Calculated properties

Within r2SCAN meta-GGA, the (010) surface plane of SnP₄O₁₁ (Cmce) (terminated by Sn over 2 O) is found to have an outward displacement of the outermost Sn atoms relative to the slab centre of -0.43 Å.

CaAgF4 (I4/mcm) was studied in r2SCAN meta-GGA, where its single-axis rms displacement u_rms (Ag, 298 K) equals 0.088 Å, its single-axis rms displacement u_rms (Ca, 298 K) equals 0.086 Å and its single-axis rms displacement u_rms (F, 298 K) equals 0.109 Å.

TiAg4Cu5 (P3m1) was studied in PET-OMat-S (machine-learned potential), where its GH equals 26.83 GPa, its VRH Young's modulus equals 74.43 GPa, its elastic tensor component C11 equals 146.2 GPa, its elastic tensor component C12 equals 107.5 GPa, its elastic tensor component C13 equals 76.80 GPa and its elastic tensor component C33 equals 174.9 GPa.

Within r²SCAN+rVV10 shifted to the HSE06 gap, ZnKPS₄ (P2₁/m) is found to have a static refractive index n(0) of 2.08, an electronic dielectric constant of 4.33, an index of refraction at 589 nm of 2.15, a long-wavelength birefringence of 0.164, a birefringence value (Δn) at λ = 589 nm of 0.180 and an Abbe value of 22.

In4SnSe4 (Pa-3) was studied in r²SCAN+rVV10, where its minimum In–Se interatomic distance equals 2.61 Å and its minimum In–Sn interatomic distance equals 2.81 Å.

SnPtNiO₆ (P4₂nm) was studied in r²SCAN+U, where its electronic density of states N(EF) with SO coupling equals 0.18 per eV per atom.

monoclinic tridymite (silica) (Cc) was studied in r²SCAN + SOC, where its spin splitting ΔEVB equals 0.00 meV and its spin-splitting energy ΔE (CB) equals 0.00 meV.

Within r2SCAN meta-GGA, MgAu3Zn4 (Immm) is found to have a mean ε2 over 800–2500 nm (interband only, no Drude term) of 37.

Within r²SCAN+rVV10, the (010) surface plane of ordered Mg₀.₂₅Hg₀.₇₅Te (Pmn2₁) (terminated by MgHgTe₂ over Hg₂Te₂) is found to have an isotropic part of the surface stress tensor (positive for tension) of 0.2 N/m.

Within r²SCAN, from the optical spectrum, white tin (tin) is found to have a plasma frequency of the conduction electrons of 9.06 eV.

Within HSE06 hybrid DFT, ZnPt₂Ge₂ (P3̄m1) (4 GPa) is found to have a computed E_gap of 0.00 eV.

La on Hg's site in HgCd3Cl8 (R-3m) (in equilibrium with the phases into which the crystal would decompose) was studied in r²SCAN+rVV10 with HSE06 band edges, where its formation energy in the +1 charge state with the Fermi level at the valence band maximum equals -1.01 eV and its formation energy in the -1 charge state with the Fermi level at the valence band maximum equals 5.52 eV.